Simulation summary

We ran r2SCAN on orthorhombic LiMg3Ag (Cmcm, orthorhombic) and found that its E_above_hull is 0.0 meV/atom, its E_coh per atom is 2.07 eV/atom, its DOS at E_F is 0.30 per eV per atom, its bare electronic specific heat coefficient γ is 3.55 mJ/(mol K²) and its mass per unit volume is 3.26 g cm⁻³.
When orthorhombic Ba5ZnIn2 (Pbam, orthorhombic) is calculated with r2SCAN, the E_above_hull is 56 meV/atom, the E_coh per atom is 2.38 eV/atom, the DOS at E_F is 0.56 per eV per atom, the bare electronic specific heat coefficient γ is 10.64 mJ/(mol K²) and the mass per unit volume is 4.89 g cm⁻³.
We ran r2SCAN on hexagonal Hf3IrPd2Al3 (P-62m, hexagonal) and found that its E_above_hull is 38 meV/atom, its E_coh per atom is 5.84 eV/atom, its DOS at E_F is 0.53 per eV per atom, its bare electronic specific heat coefficient γ is 11.16 mJ/(mol K²), its mass per unit volume is 10.89 g cm⁻³ and its SOC-corrected formation energy is -0.823 eV/atom.
We ran r2SCAN on tetragonal La2Cu4InSn3 (P-4m2, tetragonal) and found that its E_above_hull is 0.0 meV/atom, its E_coh per atom is 4.06 eV/atom, its DOS at E_F is 0.38 per eV per atom, its bare electronic specific heat coefficient γ is 8.9 mJ/(mol K²), its mass per unit volume is 7.79 g cm⁻³ and its SOC-corrected formation energy is -0.503 eV/atom.
We ran r2SCAN on rhombohedral Sr2BiTiO6 (R-3, rhombohedral) and found that its E_above_hull is 91 meV/atom, its E_coh per atom is 5.39 eV/atom, its DOS at E_F is 0.23 per eV per atom, its bare electronic specific heat coefficient γ is 5.4 mJ/(mol K²), its mass per unit volume is 6.40 g cm⁻³ and its SOC-corrected formation energy is -2.584 eV/atom.
When trigonal Mg3InGa8 (P3m1, trigonal) is calculated with r2SCAN, the E_above_hull is 125 meV/atom, the E_coh per atom is 2.52 eV/atom, the DOS at E_F is 0.36 per eV per atom, the bare electronic specific heat coefficient γ is 10.2 mJ/(mol K²) and the mass per unit volume is 5.40 g cm⁻³.
We ran r2SCAN on tetragonal Ba2MgAu4Si3 (P-4m2, tetragonal) and found that its E_above_hull is 67 meV/atom, its E_coh per atom is 3.89 eV/atom, its DOS at E_F is 0.35 per eV per atom, its bare electronic specific heat coefficient γ is 8.2 mJ/(mol K²), its mass per unit volume is 8.88 g cm⁻³ and its SOC-corrected formation energy is -0.559 eV/atom.
When tetragonal Pt5GaSi (P4/mmm, tetragonal) is calculated with r2SCAN, the E_above_hull is 30 meV/atom, the E_coh per atom is 5.71 eV/atom, the DOS at E_F is 0.45 per eV per atom, the bare electronic specific heat coefficient γ is 7.49 mJ/(mol K²), the mass per unit volume is 16.76 g cm⁻³ and the SOC-corrected formation energy is -0.545 eV/atom.
We ran r2SCAN on monoclinic Zr4PSe5 (C2/m, monoclinic) and found that its E_above_hull is 32 meV/atom, its E_coh per atom is 5.46 eV/atom, its DOS at E_F is 0.36 per eV per atom, its bare electronic specific heat coefficient γ is 8.6 mJ/(mol K²) and its mass per unit volume is 5.66 g cm⁻³.
When tetragonal Sc2TiPt9 (P4/mmm, tetragonal) is calculated with r2SCAN, the E_above_hull is 0.0 meV/atom, the E_coh per atom is 6.39 eV/atom, the DOS at E_F is 0.55 per eV per atom, the bare electronic specific heat coefficient γ is 15.5 mJ/(mol K²), the mass per unit volume is 16.9 g cm⁻³ and the SOC-corrected formation energy is -1.042 eV/atom.
We ran r2SCAN+U on cubic NaAc4Co3O12 (Im-3, cubic) and found that its E_above_hull is 22 meV/atom, its DOS at E_F is 0.09 per eV per atom, its bare electronic specific heat coefficient γ is 4.2 mJ/(mol K²), its mass per unit volume is 8.87 g cm⁻³ and its SOC-corrected formation energy is -2.509 eV/atom.
When tetragonal Ba2SrMg3 (P4/mmm, tetragonal) is calculated with r2SCAN, the E_above_hull is 34 meV/atom, the E_coh per atom is 1.88 eV/atom, the DOS at E_F is 0.75 per eV per atom, the bare electronic specific heat coefficient γ is 10.56 mJ/(mol K²) and the mass per unit volume is 2.99 g cm⁻³.
We ran r2SCAN on Y3Co2Sn4 (C2/m) and found that its E_above_hull is 37 meV/atom, its E_coh per atom is 4.43 eV/atom, its DOS at E_F is 0.46 per eV per atom, its bare electronic specific heat coefficient γ is 9.90 mJ/(mol K²), its mass per unit volume is 6.95 g cm⁻³ and its SOC-corrected formation energy is -0.556 eV/atom.
We ran r2SCAN on YCu2Sn2 (C2/m) and found that its E_above_hull is 26 meV/atom, its E_coh per atom is 4.08 eV/atom, its DOS at E_F is 0.23 per eV per atom, its bare electronic specific heat coefficient γ is 2.65 mJ/(mol K²), its mass per unit volume is 7.42 g cm⁻³ and its SOC-corrected formation energy is -0.390 eV/atom.
We ran r2SCAN on Ca3Pd2Pt (P4/mmm) and found that its E_above_hull is 26 meV/atom, its E_coh per atom is 4.11 eV/atom, its DOS at E_F is 0.27 per eV per atom, its bare electronic specific heat coefficient γ is 3.84 mJ/(mol K²), its mass per unit volume is 6.87 g cm⁻³ and its SOC-corrected formation energy is -0.728 eV/atom.
We ran r2SCAN+rVV10 on BaLaPdSe3 (Cmcm) and found that its E_above_hull is 75 meV/atom, its E_coh per atom is 4.95 eV/atom, its DOS at E_F is 0.74 per eV per atom, its bare electronic specific heat coefficient γ is 10.38 mJ/(mol K²) and its mass per unit volume is 6.21 g cm⁻³.